We ran r2SCAN meta-GGA on Sc4MgO [C2/c] (remark: the magnetic order is undecided) and found that its magnetic moment is 1.83 μB per formula unit.

We ran r²SCAN+U on SrV6O11 [Cmcm] and found that its total spin moment is 6.00 μB/formula unit.

When Mn2AgF6 [P321] is calculated with PBE+U (remark: another spin order may be lower), the magnetic moment per formula unit is 9.0 μB.

We ran r2SCAN meta-GGA on LiCa3SbO6 [R-3c] and found that its total spin moment is 0.00 μB per formula unit.

When phi-Mn3Al10 is calculated with r2SCAN meta-GGA, the magnetic moment is 0.00 μB/formula unit.

We ran MS-B86bl on NbV2CrN4 [Cmmm] (remark: another spin order may be lower) and found that its total spin moment is 5.12 μB/formula unit.

When PbFeO(BO3) [Pnma] is calculated with revTPSS (remark: in its own antiferromagnetic order), the magnetic moment is 0.00 μB/formula unit.

When Sc2(SO4)3 [R-3c] is calculated with r²SCAN+rVV10, the net moment per formula unit is 0.00 μB.

When Cu2HgSiTe2Se2 [C2] is calculated with r2SCAN meta-GGA, the net magnetic moment is 0.00 μB/formula unit.

When Li3Cu4NbO8 [C2/m] is calculated with GGA-PBEsol (remark: another spin order may be lower), the magnetic moment is 2.00 μB per formula unit.

We ran r2SCAN meta-GGA on ScCrRh2 [P4/mmm] and found that its magnetic moment per formula unit is 0.00 μB.

We ran r²SCAN+rVV10 on Fe3Sn2Pb [P-6m2] (remark: another spin order may be lower) and found that its net magnetic moment per formula unit is 7.48 μB.

We ran r²SCAN+rVV10 on LiInTe2 [R-3m] and found that its net magnetic moment is 0.00 μB per formula unit.

When ScInTe3 [Cmc2_1] is calculated with r2SCAN meta-GGA, the net moment is 0.00 μB per formula unit.

We ran GGA-PBE on Sr2Bi2O2Te3 [C2/m] and found that its total magnetic moment is 0.00 μB per formula unit.

We ran r²SCAN+rVV10 on Hg3Te2Se [P3_112] and found that its magnetic moment is 0.00 μB/formula unit.